CdSc2Se4 (Fd-3m), In on Cd's site, in the growth that favours it most by r2SCAN+rVV10 with HSE06 band edges → formation energy with Fermi level in mid gap -0.31 eV
Bi2Mo3O12 (P21/c), N on O's site, site 4e at 0.38 0.21 0.43, in the growth that favours it most by r2SCAN with HSE06 band edges (remark: further charges may be stable) → formation energy with Fermi level in mid gap 3.54 eV